Q: What does MACE-MPA-0 (machine-learned potential) give for LaTeO (Cmce)?
A: The formation enthalpy is -2.50 eV atom⁻¹.

Task: estimate the r²SCAN+U result for CaMnF6 (R-3) (element: Li).
Answer: average Li insertion potential 4.26 V and gravimetric capacity when filled with Li 124 mAh/g

Task: estimate the r²SCAN+rVV10 result for Rb2ZrO3 (C2/m).
Answer: formation enthalpy -2.64 eV atom⁻¹

Task: estimate the PBE result for K₃BiO₄ (I4̄2m).
Answer: ρ 3.38 g cm⁻³ and cohesive energy per atom 3.48 eV atom⁻¹